PBEsol run on As1 Ga5 N2 P2 (space group R3m, No. 160) finished: unit cell volume (hexagonal axes) = 507.5 Å³, number of formula units Z = 3
r²SCAN run on FeAl (space group Imma) finished: volume of the unit cell (Z = 4) = 101.8 Å³
r²SCAN run on Mn3 Na1 O6 (space group Cmmm, No. 65) finished: cell volume V = 200.2 Å³, number of atoms in the cell = 20
PBE run on InAuO (space group Cmme) finished: unit cell volume (12 atoms) = 261.4 Å³